Simulation summary

| crystal | symmetry | system | method | remark | result |
|---|---|---|---|---|---|
| BaTa₂V₂O₁₁ | R3̄m, #166 | - | DFT (r2SCAN) | - | volume per atom 16 Å^3/atom |
| δ-TaON | - | 600 K | DFT (r2SCAN) | - | phononic part of the thermal conductivity 5.9 W/(m K); κ_lat without phonon-isotope scattering 5.9 W/(m K); κL at 100 nm grain size 4.1 W/(m K); lattice thermal diffusivity (D_lat) 2.1 mm²/s; heat capacity at constant volume (Cv) 2.88 MJ/(m³ K); heat-capacity-weighted anharmonic linewidth-to-frequency ratio in percent 5.2 |
| Ba₅Si₂N₆ | P2₁2₁2₁, #19 | Vac_N, site at 0.16 0.74 0.71, multiplicity 4, Wyckoff letter a | r²SCAN with HSE06 band edges | further charges may be stable | emission FWHM at 300 K for electron capture in charge state +2 0.48 eV |
| Sn4GeTe5 | I4/mmm | - | hybrid DFT (HSE06) | - | calculated electronic band gap 0.3 eV |